Simulation summary

Ba1 La4 S5 (C2/m) / r2SCAN+rVV10 / V$_{zz}$(Ba) 3.16 ×10²¹ V/m² / (V$_{xx}$ − V$_{yy}$)/V$_{zz}$ at the Ba site 0.27 / magnitude of the Ba quadrupole coupling constant 18.0 MHz / highest nuclear quadrupole resonance frequency of barium 9.11 MHz
Cu1 Pt1 Zn3 (C2/c) / r²SCAN / average Pt Bader charge -1.06 e / average Cu Bader charge 0.03 e / average Zn Bader charge 0.34 e
bilayer with calcium iodide on top of phosphorene / r2SCAN+rVV10 / binding energy E$_b$ 11.6 meV/Å² / vertical distance between the layers 3.69 Å / interfacial dipole -0.114 eV
1T-titanium(IV) selenide / rVV10, Reuss's bound, as under hydrostatic pressure / bulk modulus B$_0$ 36 GPa
HfZrO4 (Pc), Mg on Hf's site, an ordered alloy / HSE06 (remark: shallow levels aren't counted) / most negative stable charge state -2 e
Ba1 F10 Se2 (C2/c) / r2SCAN+rVV10 / single-crystal elastic constant C11 37.5 GPa / single-crystal elastic constant C12 17.8 GPa / single-crystal elastic constant C13 20.8 GPa / single-crystal elastic constant C22 70.8 GPa / single-crystal elastic constant C23 26.6 GPa / single-crystal elastic constant C33 44.2 GPa
F6 Hg3 Pa1 Se2 (C2/m) / r2SCAN+rVV10 / m$_{dh}$* 8.1 m0 / effective DOS N$_v$ (T = 300 K) 5.8e+20 cm^-3 / ΔE to next VB (same spin) 1.42 eV
Bi1 Fe2 O9 Si2 (P1) / r2SCAN+U+rVV10 / pressure coefficient of the band gap dE_g/dP -2.3 meV/GPa / calculated volumetric deformation potential of the energy gap 0.13 eV / calculated hydrostatic deformation potential of the lowest direct gap (dE/d ln V) 0.09 eV / normalized volume derivative of the magnetic moment, (V/M)(dM/dV) 0.08 / bulk modulus (K) 55.8 GPa
Cl6 Cr1 Cs1 Sc1 (C2) / r2SCAN+U+rVV10 shifted to the HSE06 gap / zero-frequency electronic refractive index 1.66 / high-frequency dielectric constant 2.77 / refractive index n (λ = 589 nm) 1.69 / long-wavelength birefringence 0.037 / birefringence (λ = 589 nm) 0.043 / Abbe number V$_d$ 35
La4RuCu (C2/c) / r²SCAN / N_5d(E$_F$) of La in states/(eV·La atom) 1.12 / N_4f(E$_F$) of La in states/(eV·La atom) 0.11 / N_4d(E$_F$) of Ru in states/(eV·Ru atom) 0.26 / N_3d(E$_F$) of Cu in states/(eV·Cu atom) 0.11
C13H9NO3 (P-1) / r2SCAN+rVV10 shifted to the HSE06 gap / zero-frequency electronic refractive index 1.87 / high-frequency dielectric constant 3.48 / refractive index n (λ = 589 nm) 1.97 / long-wavelength birefringence 0.523 / birefringence (λ = 589 nm) 0.716 / energy at which direct absorption first reaches 1 per micrometre 3.22 eV
Hf1 Pd1 Te4 (P-3m1) / PBEsol / cell volume per atom 26.7 Å³ per atom
CZTS (100) on a zinc oxide (11-20) substrate / r2SCAN+rVV10 with HSE06 band edges / valence band offset E$_v$(Cu$_2$ZnSnS$_4$) − E$_v$(ZnO) 1.86 eV / conduction band offset E$_c$(Cu$_2$ZnSnS$_4$) − E$_c$(ZnO) 0.67 eV
rhombohedral potassium metaniobate, +2% biaxial strain in (11-20), no Poisson relaxation / r²SCAN / min. optical phonon freq. at Γ (imag. as negative) 164.6 cm-1 / mean electronic dielectric constant ε$_∞$ 4.588 / direction-averaged n(0) 2.142 [experiment: unstrained KNbO3 (Amm2): electronic permittivity 4.5 (single crystal, at 1060 nm, square of refractive index at 1.06 um), refractive index 2.3]
amorphous In$_2$O$_3$-SnO$_2$-Ga$_2$O$_3$-WO$_3$ (29.3 mol% In$_2$O$_3$, 24.3 mol% WO$_3$ and 13.6 mol% Ga$_2$O$_3$, balance SnO$_2$) / r2SCAN+rVV10 (remark: a learned potential made the glass; this method failed its lab check; its conductivities tend to be low) / k$_{AF}$ (T = 300 K) 0.712 W/(m·K) / thermal diffusivity at 300 K 0.296 mm²/s
Li4 Mn1 Te4 (I-42m) / LDA / magnetic moment per atom 0.33 μB/atom
In1 Te3 Y1 (001) (Fddd) / r²SCAN / E$_{surf}$ 0.07 J m⁻²
Al1 Cd1 O4 Rh1 (P4$_1$22) / r2SCAN shifted to the HSE06 gap / zero-frequency electronic refractive index 2.14 / high-frequency dielectric constant 4.57 / refractive index n (λ = 589 nm) 2.21 / long-wavelength birefringence 0.003 / birefringence (λ = 589 nm) 0.006 / Abbe number V$_d$ 21
Au4 Ga1 La2 Si3 (P-4m2), neutral La-on-Au antisite defect ($\mathrm{La_{Au}}$) (site 1 of 3), 30-atom cell, chemical potentials of the pure elements / r²SCAN / formation energy E$_f$ 1.65 eV
Ta1 V2 W3 (P4/mmm), Nb atom occupying a W lattice site ($\mathrm{Nb_{W}}$) (next to 8 V and 6 W), substitution level 1/12 / HSE06 / average DOS within approximately ±0.4 eV of the Fermi level 0.741 states/eV per atom
C4 Cl3 N5 S3 (P2$_1$/m) / r2SCAN+rVV10 / Bader volume averaged over C sites 6.4 Å³ / Bader volume averaged over N sites 15.6 Å³ / Bader volume averaged over S sites 20.1 Å³ / Bader volume averaged over Cl sites 28.3 Å³
Mg3 O4 V1 (P2/c), -3.6% biaxial strain in (100), no Poisson relaxation / r2SCAN+rVV10 / highest spin magnetic moment among all atomic sites 2.180 Bohr magnetons / E$_{strained}$ − E$_{unstrained}$ 35.15 meV atom⁻¹ / average in-plane stress (σ$_{xx}$ + σ$_{yy}$)/2 (tensile > 0) -18.02 GPa
Fe1 Sb4 (C222$_1$) / r²SCAN / ΔE$_f$ 0.12 eV/atom
Sc2Hf3CN4 (Cmcm) / r²SCAN / calculated bandgap 0.00 eV